{"compound": "Ba2PbThO6", "space_group": "P21/c", "method": "r²SCAN", "electron m* at 13° relative to the a–b plane normal [mₑ]": 0.50, "electron mass 13° off the a-axis [mₑ]": 0.58, "me*[010] [mₑ]": 0.63}